Calculated properties

We ran PBEsol+DMFT on Fe3Ge in Pm-3m (-1% uniaxial strain along [111]) and found that its electronic specific heat coefficient Cel/T is 134.12 mJ/(mol K²).
When discandium carbide (Sc2C) in R-3m is calculated with a learned potential, harmonic, at constant volume, on a structure that the potential relaxed and DFT didn't, the MLIP harmonic CV(298 K) is 60.9 J/(mol K).
When ScCo in Pm-3m is calculated with r2SCAN, quasi-harmonic to first order, at constant pressure, with the electrons' part, if any, the Cp(300 K) from r2SCAN is 47.4 J/(mol K).
We ran PBEsol+DMFT on intermetallic La2Ir2RhHg in C2/m (remark: doubtful: the result may have an error that comes from the set-up or the analysis) and found that its electronic specific heat coefficient Cel/T is 11.580 mJ/(mol K²).
When Pd20Ag3P6 (palladium silver phosphide) in Fm-3m is calculated with r2SCAN, the hull distance is 0.0 meV per atom, the cohesive energy per atom is 4.27 eV/atom, the density of states at the Fermi level is 0.39 per eV per atom, the Sommerfeld constant without mass enhancement is 27.0 mJ/(mol K²) and the calculated density is 10.05 g/cm^3.
We ran r2SCAN on Y4AlGe8 (yttrium aluminum germanide) in Pmm2 and found that its hull distance is 69 meV per atom, its cohesive energy per atom is 4.51 eV/atom, its density of states at the Fermi level is 0.27 per eV per atom, its Sommerfeld constant without mass enhancement is 8.2 mJ/(mol K²) and its calculated density is 5.87 g/cm^3.
We ran r2SCAN on intermetallic Hf2Ga in I4/mcm and found that its hull distance is 0.0 meV per atom, its cohesive energy per atom is 5.65 eV/atom, its density of states at the Fermi level is 0.83 per eV per atom, its Sommerfeld constant without mass enhancement is 5.85 mJ/(mol K²), its calculated density is 12.06 g/cm^3 and its formation energy per atom including spin-orbit coupling is -0.466 eV/atom.
When niobium monoxide (NbO) in R-3m (on the lattice of VO) is calculated with PBEsol+DMFT, the electronic specific heat coefficient Cel/T is 1.886 mJ/(mol K²). Experiment gives unstrained NbO (ordered defect NaCl, Pm-3m) a Sommerfeld coefficient of 2.48 mJ/(mol K²).
We ran r2SCAN+U on Cs3TlPu2Cl9 (cesium thallium plutonium chloride) in C2/m and found that its hull distance is 56 meV per atom, its density of states at the Fermi level is 0.47 per eV per atom, its Sommerfeld constant without mass enhancement is 16.7 mJ/(mol K²), its calculated density is 4.22 g/cm^3 and its DOS at the Fermi level (SOC included) is 0.47 per eV per atom.
When Ca3Cu2Sn2P4 (calcium copper tin phosphide) in P-3m1 is calculated with r2SCAN+rVV10, the hull distance is 10 meV per atom, the cohesive energy per atom is 4.09 eV/atom, the density of states at the Fermi level is 0.04 per eV per atom, the Sommerfeld constant without mass enhancement is 1.1 mJ/(mol K²), the calculated density is 4.25 g/cm^3 and the formation energy per atom including spin-orbit coupling is -0.810 eV/atom.
When LaRhAs (lanthanum rhodium arsenide) in I41md is calculated with r2SCAN, the S_vib at 50 K is 18.6 J/(mol K), the S_vib at 100 K is 50.4 J/(mol K), the S_vib at 200 K is 94.5 J/(mol K), the S_vib at 298 K is 122.7 J/(mol K), the S_vib at 600 K is 174.0 J/(mol K) and the S_vib at 1000 K is 212.1 J/(mol K).
When intermetallic La2AgAu in P21/m is calculated with r2SCAN, the hull distance is 0.0 meV per atom, the cohesive energy per atom is 4.12 eV/atom, the density of states at the Fermi level is 0.68 per eV per atom, the Sommerfeld constant without mass enhancement is 6.44 mJ/(mol K²), the calculated density is 8.58 g/cm^3 and the formation energy per atom including spin-orbit coupling is -0.601 eV/atom.